Simulation summary

With r2SCAN, we obtain for AuPb2 (space group I4/mcm) a unscreened plasma energy of free electrons of 5.75 eV, a least unscreened plasma energy over polarisations of 5.39 eV, a lowest plasmon of 11.64 eV, a plasmonic quality −ε1/ε2 at 633 nm of 0.30, a sunlight absorbed by an opaque piece of 30 % and a daylight through a 10 nm film of 14 %. Calculations on cubic K₂LiUBr₆ (space group Fm3̄m, No. 225) with HSE06 yield a sizes of the largest moments within atomic spheres (U) of 2.77 μB. Calculations on hexagonal CN (space group P6̄m2, No. 187) with r2SCAN yield a density of states within about 0.2 eV of the Fermi level of 0.158 states/eV per atom, a mean Fermi velocity of 12.89 10⁵ m/s and an energy relative to the Pnnm structure of 3031 meV/atom. With r2SCAN, we obtain for orthorhombic Y₂RuAuGa₄ (space group Amm2, No. 38) a field gradient Vzz (Ru) of 2.18 ×10²¹ V/m², a quadrupole coupling size (Ru) of 24.2 MHz and a highest NQR line (Ru) of 7.17 MHz. Calculations on NiAs-type TiSe (space group P6₃/mmc, No. 194) with r2SCAN yield a permittivity at 633 nm (ε1) of -1.4 and a permittivity at 633 nm (ε2) of 11. With r²SCAN+rVV10, we obtain for monoclinic C₇H₅KOS (space group C2/c, No. 15) a mean on site force constant (K) of 38 N/m, a mean on site force constant (H) of 227 N/m, a mean on site force constant (C) of 765 N/m, a mean on site force constant (O) of 418 N/m and a mean on site force constant (S) of 177 N/m. Calculations on monoclinic Ti₇Nb₂C₆Sb₂ (space group C2/m, No. 12) with r2SCAN yield a density of 5.94 g/cm³, an energy above competing phases of 15 meV/atom, a cohesive energy of 6.49 eV/atom and a states at Fermi level of 0.43 per eV per atom. Calculations on cubic Zr₃InC (space group Pm3̄m, No. 221) with r2SCAN yield a density of states within about 0.4 eV of the Fermi level of 0.507 states/eV per atom.